First-principles data

Within r2SCAN meta-GGA, monoclinic Zn$_2$MoO$_7$Se (P2$_1$) is found to have a first moment of the normalized zinc partial phonon density of states of 173 cm^-1, a first moment of the normalized molybdenum partial phonon density of states of 294 cm^-1, a first moment of the normalized selenium partial phonon density of states of 253 cm^-1 and a first moment of the normalized oxygen partial phonon density of states of 436 cm^-1.
scheelite-type dysprosium niobate was studied in HSE06 hybrid DFT, where its optical dielectric constant equals 4.19, its refraction index equals 2.05, its refractive index anisotropy (Δn) equals 0.058, its normal-incidence reflectivity from ε$_∞$ equals 0.118 and its electronic dipole polarizability equals 9.09 Å³ per formula unit.
Within r2SCAN meta-GGA, tetragonal Ga$_2$RuCoY (I$\bar{4}$m2) is found to have an electronic density of states at the Fermi level N(E$_F$) of 0.38 per eV per atom.
Within r2SCAN+rVV10, HfAs (R3m) is found to have an enthalpy of formation of -1.13 eV atom⁻¹.
Within r2SCAN meta-GGA, tetragonal FeMnSi$_2$ (P4/mmm) is found to have a site-averaged Mn spin moment (incl. induced contributions) of 0.68 μ_B.
Within DFT (PBEsol), Cd3Zn2S5 (R3m) is found to have an enthalpy of formation of -0.69 eV atom⁻¹.
triclinic SnZrHf$_2$S$_8$ (P1) (atomic ordering with Cm symmetry) was studied in N12 (remark: doubtful: it includes the strain energy of another functional's geometry), where its energy difference ΔE with respect to the C2/m ordered configuration equals 2.074 meV/atom.
hexagonal Zn$_4$KSbO$_7$ (P6$_3$mc) was studied in r2SCAN meta-GGA, where its Pugh's ratio B/G equals 2.88, its longitudinal speed of sound equals 6.30 km/s, its S-wave velocity V$_S$ equals 3.07 km/s, its average elastic wave velocity v$_m$ equals 3.45 km/s, its θ$_D$ equals 443 K and its κ$_{ph}$,min equals 1.3 W/mK.
Within r2SCAN meta-GGA, rock-salt scandium phosphide is found to have a magnetic moment of 0.00 μB/atom.
Within r2SCAN with HSE06 band edges, Mn on Sc's site in Sc2S3 (Fddd) (site 16g at 0.12 0.12 0.04) is found to have an emission linewidth at 300 K for hole capture by the -1 charge state of 0.40 eV.
Within r2SCAN + spin-orbit coupling, holes in Na2Se2 (P63/mmc) (remark: The undoped crystal's own electrons and holes change the coefficient by 10 μV/K or more up to 10¹⁸ per cm³ at 600 K and up to 10¹⁹ at 900 K, and the second set's often at heavier doping and lower temperature too. Those values, of which some even have their sign reversed, hang on the gap, and on giving electrons and holes the same relaxation time. r2SCAN usually makes a gap too narrow. HSE06 gives these bands a gap of 1.27 eV) is found to have a maximum PF/τ at 300 K of 14 ×10¹⁰ W/(m K² s), a maximum PF/τ at 600 K of 38 ×10¹⁰ W/(m K² s) and a maximum PF/τ at 900 K of 55 ×10¹⁰ W/(m K² s).
Within r2SCAN+rVV10, cubic SnLa$_3$O (Pm$\bar{3}$m) is found to have a DOS at E$_F$ with SOC of 0.90 per eV per atom.